Simulation summary

We ran r2SCAN+U on triclinic Li$_{4}$V$_{2}$(HPO$_{4}$)$_{3}$(PO$_{4}$) (space group P1) and found that its magnetic moment is 0.2 μB/atom.

When tetragonal TaPd$_{5}$Al$_{4}$ (space group P4/mmm) is calculated with r2SCAN, the states at the Fermi level per eV per atom of its element (Ta 5d) is 1.12, the states at the Fermi level per eV per atom of its element (Pd 4d) is 0.24 and the states at the Fermi level per eV per atom of its element (Al 3p) is 0.28.

When trigonal NaCaLaF$_{6}$ (space group P3) is calculated with r2SCAN (remark: without LO-TO splitting), the highest zone-center phonon is 407 cm-1.

We ran r2SCAN on orthorhombic MnFe$_{3}$PtPd (space group Pmm2) and found that its density of states within about 0.2 eV of the Fermi level is 0.467 states/eV per atom, its spin polarisation near the Fermi level is -40.72 % and its largest spin moment on one atom is 3.758 μB.

When olivine-type Mg$_{2}$SiS$_{4}$ is calculated with r2SCAN+SOC, the valence spin splitting is 0.00 meV, the valence spin splitting coefficient α is 0.00 eV Å, the conduction spin splitting is 0.00 meV and the conduction spin splitting coefficient α is 0.00 eV Å.

When orthorhombic Sn$_{2}$Ge$_{6}$Se$_{6}$TeS (space group Imm2) is calculated with BEEF-vdW (remark: doubtful), the hole mass (harmonic mean over directions) is 0.162 m_e.

When MnPt3 (space group Cmmm) is calculated with r2SCAN, the magnetic moment is 0.0 μB/atom. Experimentally, MnPt3 (Cu3Au type, Pm-3m) has a saturation moment per atom of 1.03 μB (77 K).

We ran phonons alone in r2SCAN, at 300 K on TiNbAl2Ge2 (space group Amm2) (spin-orbit: if heavy) and found that its phonon-limited resistivity at 300 K in r2SCAN, with any correction for spin-orbit coupling is 30.08 μΩ cm and its mean free path of electrons at 300 K in r2SCAN, with any correction for spin-orbit coupling is 7.5 nm.

We ran r2SCAN+U on hexagonal La$_{4}$Cu$_{3}$MoO$_{12}$ (space group P6$_{3}$/mmc) and found that its density is 5.73 g/cm³ and its energy above competing phases is 25 meV/atom.

We ran r2SCAN on monoclinic AgAlGe$_{2}$O$_{6}$ (space group C2/c) and found that its distance to the next valence band is 0.16 eV.

When triclinic BiFeO(AsO$_{4}$) (space group P$\bar{1}$) is calculated with r2SCAN+U, the field gradient Vzz (As) is -3.50 ×10²¹ V/m², the field gradient's asymmetry (As) is 0.77, the quadrupole coupling size (As) is 26.3 MHz and the highest NQR line (As) is 14.4 MHz.

We ran r2SCAN on tetragonal NaIn$_{3}$P$_{2}$Se$_{2}$ (space group P$\bar{4}$m2) (remark: without LO-TO splitting) and found that its highest zone-center phonon is 328 cm-1.

When orthorhombic Ba$_{2}$AuP$_{3}$ (space group Fmmm) is calculated with r2SCAN+rVV10, the plasma frequency is 1.84 eV, the rms Fermi velocity is 3.35 ×10⁵ m/s, the resistivity times mean free path is 53.8 ×10⁻¹⁶ Ω m², the lowest plasma frequency is 1.18 eV, the highest plasma frequency is 2.16 eV and the resistivity times mean free path along best axis is 42.7 ×10⁻¹⁶ Ω m².

When tetragonal HfPt$_{6}$Sb (space group P4/mmm) is calculated with r2SCAN, the field gradient's asymmetry (Hf) is 0.00, the field gradient Vzz (Sb) is 5.26 ×10²¹ V/m² and the field gradient's asymmetry (Sb) is 0.00.

When conduction-band electrons in tetragonal Zn$_{2}$OSe (space group I$\bar{4}$2d) is calculated with HSE06+SOC, the highest power factor over relaxation time (300 K) is 1.6 ×10¹⁰ W/(m K² s), the highest power factor over relaxation time (600 K) is 4.4 ×10¹⁰ W/(m K² s) and the highest power factor over relaxation time (900 K) is 7.9 ×10¹⁰ W/(m K² s).

We ran PET-OMat-S (machine-learned potential) on SnPtS4 (space group P-4m2) and found that its bulk modulus is 44 GPa.

When Tl4YAc3Te8 (space group R-3m) is calculated with r2SCAN+rVV10, the mean Bader basin volume (Tl) is 33.3 Å³, the mean Bader basin volume (Y) is 17.4 Å³, the mean Bader basin volume (Ac) is 27.5 Å³ and the mean Bader basin volume (Te) is 47.6 Å³.

When the SrF$_{2}$ (110)/Ag (111) interface is calculated with r2SCAN+rVV10 with HSE06 band edges, the electron barrier is 4.33 eV.

When KMoO3(OH) (space group P212121) is calculated with r2SCAN, the magnetic moment is 0.0 μB/atom.

We ran r2SCAN on the (1 1 $\bar{1}$) surface plane of monoclinic CaNbF$_{6}$ (space group C2/m) (F-terminated, with CaNbF$_{4}$ beneath, from the bulk band edges) and found that its surface ionization energy is 4.6 eV.

We ran GAM on B1 thallium chloride (+2% isotropic strain within the (110) plane) and found that its static dielectric constant is 22. Experimentally, unstrained TlCl (Pm-3m) has a static permittivity of 32.

When orthorhombic Lu$_{2}$Ni$_{3}$B$_{6}$ (space group Cmmm) is calculated with r2SCAN, the field gradient Vzz (Lu) is -7.18 ×10²¹ V/m², the field gradient's asymmetry (Lu) is 1, the quadrupole coupling size (Lu) is 606 MHz and the highest NQR line (Lu) is 116 MHz.

We ran r2SCAN on orthorhombic SrNiGe$_{2}$ (space group Cmcm) and found that its electron phonon coupling lambda is 0.47, its three lowest branches share of lambda is 26 %, its superconducting temperature is 0.75 K, its superconducting temperature anisotropic is 1.0 K, its superconducting temperature by McMillan's formula is 0.85 K and its superconducting temperature by Allen and Dynes formula is 0.87 K.

When cubic NaLi$_{8}$NSe$_{3}$ (space group Pm$\bar{3}$m) is calculated with r2SCAN shifted to the HSE06 gap, the onset of direct absorption at 10 per μm is 4.43 eV, the direct absorption at 589 nm is 0.00 per μm and the efficiency of an ideal solar cell 0.5 μm thick by direct absorption is 1.1 %.

When rhombohedral EuPuN$_{2}$ (space group R$\bar{3}$m) is calculated with r2SCAN, the computed band gap with spin-orbit coupling is 0.00 eV.

We ran r2SCAN+SOC on conduction-band electrons in orthorhombic CuAlZrS$_{4}$ (space group Imma) (remark: The undoped crystal's own electrons and holes change the coefficient by 10 μV/K or more up to 10¹⁸ per cm³ at 300 K, up to 10¹⁹ at 600 K and up to 10¹⁹ at 900 K, and the second set's often at heavier doping and lower temperature too. Those values hang on the gap, and on giving electrons and holes the same relaxation time. r2SCAN usually makes a gap too narrow. HSE06 gives these bands a gap of 0.86 eV) and found that its highest power factor over relaxation time (with a coefficient of at least 100 microvolt per K, 300 K) is 2.1 ×10¹⁰ W/(m K² s), its highest power factor over relaxation time (with a coefficient of at least 100 microvolt per K, 600 K) is 7.1 ×10¹⁰ W/(m K² s) and its highest power factor over relaxation time (with a coefficient of at least 100 microvolt per K, 900 K) is 19 ×10¹⁰ W/(m K² s).

When orthorhombic Zr$_{3}$Cu$_{4}$Ga$_{4}$ (space group Immm) is calculated with r2SCAN, the bulk modulus is 135 GPa.

We ran r2SCAN on hexagonal scandium selenite (Sc$_{2}$(SeO$_{3}$)$_{3}$) (space group P6$_{3}$/m) (T/K = 300) and found that its frequency below which heat is carried (50%) is 41 cm-1.

We ran r2SCAN on cubic Cu$_{4}$InGa (space group F$\bar{4}$3m) and found that its field gradient Vzz (Cu) is -6.86 ×10²¹ V/m², its field gradient's asymmetry (Cu) is 0.00, its quadrupole coupling size (Cu) is 36.5 MHz, its highest NQR line (Cu) is 18.3 MHz, its field gradient Vzz (In) is 0.00 ×10²¹ V/m² and its field gradient Vzz (Ga) is 0.00 ×10²¹ V/m².

When mobile holes (h⁺) in trigonal AgScP$_{2}$S$_{6}$ (space group P$\bar{3}$1c) is calculated with HSE06+SOC, the Seebeck coefficient at 600 K (doping 1e+18 per cm³) is 801 μV/K, the Seebeck coefficient at 600 K (doping 1e+19 per cm³) is 602 μV/K, the Seebeck coefficient at 600 K (doping 1e+20 per cm³) is 404 μV/K and the Seebeck coefficient at 600 K (doping 1e+21 per cm³) is 207 μV/K.

We ran r2SCAN on orthorhombic RuAu$_{5}$Zn$_{6}$ (space group Cmmm) and found that its reflectance (450 nm) is 56 %, its reflectance (550 nm) is 56 %, its reflectance (633 nm) is 62 % and its reflectance (650 nm) is 64 %.

When triclinic C$_{17}$H$_{13}$AgClN$_{3}$S (space group P$\bar{1}$) is calculated with r2SCAN+rVV10 shifted to the HSE06 gap, the refractive index at 589 nm (at 47° from b) is 1.70, the refractive index at 589 nm (at 40° from a) is 1.96 and the refractive index at 589 nm (at 46° from b) is 2.15.